r2SCAN+U run on monoclinic Ba8Mn8O21 (barium manganese oxide) (Pm, No. 6) finished: largest spin moment within a sphere = 3.19 μB, mean spin splitting in the top 1 eV of filled states = 0.006 eV, mean spin splitting in the bottom 1 eV of empty states = 0.013 eV
r2SCAN run on tetragonal CsV2OS2 (P4/mmm, No. 123) finished: largest spin moment within a sphere = 1.61 μB, best other order less best altermagnet = -2.2 meV per magnetic atom
r2SCAN run on rhombohedral Hf2VAl3 intermetallic (R-3m, No. 166) finished: largest spin moment within a sphere = 1.91 μB
r2SCAN+U run on Rb2CoAuO4 (Amm2) finished: largest spin moment within a sphere = 1.70 μB
r2SCAN+U run on Ba3SrMo2O9 (P-3m1) finished: largest spin moment within a sphere = 0.48 μB
r2SCAN+U run on Ca2Fe2O5 (Ima2) finished: largest spin moment within a sphere = 3.87 μB, best other order less best altermagnet = -36 meV per magnetic atom [experimental value: Ca2Fe2O5 (Pnma): ordered moment 4.5 μB (for Fe, 4.2 K)]
r2SCAN+U run on cubic Rb4PbNp3O12 (rubidium lead neptunium oxide) (Im-3m, No. 229) finished: largest spin moment within a sphere = 0.98 μB
r2SCAN run on cubic V6AuSn intermetallic (Pm-3, No. 200) finished: largest spin moment within a sphere = 1.34 μB
r2SCAN run on Rh2VSi (I4/mmm) finished: largest spin moment within a sphere = 1.14 μB
r2SCAN+rVV10 run on orthorhombic CoSe (cobalt selenide) (Pmmn, No. 59) finished: largest spin moment within a sphere = 1.82 μB
r2SCAN+U run on monoclinic Ca2HfMoO6 (calcium hafnium molybdenum oxide) (P2_1/c, No. 14) finished: largest spin moment within a sphere = 1.10 μB, best other order less best altermagnet = -8.8 meV per magnetic atom
r2SCAN+U+rVV10 run on monoclinic Cs2VBr4F2 (C2/m, No. 12) finished: largest spin moment within a sphere = 0.76 μB